At the PBEsol+DMFT level, Pt2NiGe [Fmmm] shows an electronic heat capacity coefficient γ of 2.752 mJ/(mol K²).